When SnGeO₄ (P-42₁m) is calculated with MACE-MPA-0 (machine-learned potential), the volume of the conventional unit cell is 133.3 Å³, the number of atoms in the cell is 12 and the volume per atom is 11.11 Å³.
When BaZrAu₂Ga₂ (Amm2) is calculated with DFT (PBEsol), the cell volume V (Z = 2) is 269.0 Å³ and the volume per atom is 22.42 Å³.
When Ba₃O₂S (I4/mmm) is calculated with DFT-LDA, the cell volume (Z = 2) is 293.7 Å³.
When Cr₂H₃(NH₂)₃ (R3m) is calculated with r²SCAN+rVV10, the conventional cell volume (hexagonal axes) is 388.1 Å³ and the number of formula units Z is 3.
When BaCd₃Se₄ (P6₃/mmc) is calculated with r2SCAN meta-GGA, the unit-cell volume is 412.0 Å³ and the number of formula units Z is 2.
When Ti₃Cr₂C₂N₃ (I4mm) is calculated with r2SCAN meta-GGA (remark: doubtful), the unit-cell volume (20 atoms) is 190.1 Å³ and the volume per atom is 9.504 Å³.
We ran PW91 on Pb₂TlTaO₆ (Fm-3m) and found that its volume of the unit cell (Z = 4) is 593.5 Å³.
When Sc₂GaAl₃N₆ (Cm) is calculated with PET-MAD-S 1.6+D3(BJ) (machine-learned potential), the volume of the unit cell (24 atoms) is 225.1 Å³ and the volume per atom is 9.380 Å³.